Simulation summary

When Ga4P2AsSb in P-42m is calculated with r²SCAN, the lowest optical phonon frequency at Γ (imaginary shown as negative) is 76.47 1/cm, the mean coefficient of linear thermal expansion at T = 300 K is 5.768 ×10⁻⁶ K⁻¹, the average Grüneisen parameter at 300 K is 0.769, the constant-pressure heat capacity at 300 K is 182.56 J/(mol K) and the entropy at 298.15 K is 244.24 J/(mol K).